First-principles data

rock-salt VN [Fm-3m] | r2SCAN | cell volume V (8 atoms) 71.52 Å³
NbRhSi [Pnma] | PBEsol | cell volume V (Z = 4) 173.2 Å³ | volume per atom 14.43 Å³
Mn$_{3}$Ni$_{3}$Ge$_{2}$ [R$\bar{3}$m] | SevenNet-l3i5 (machine-learned potential) | cell volume V (hexagonal axes) 275.4 Å³ | number of formula units Z 3
ordered Sr$_{2.5}$Ca$_{0.5}$Mg$_{2}$ [P4/mmm] | r2SCAN | cell volume V 395.5 Å³ | number of atoms in the cell 10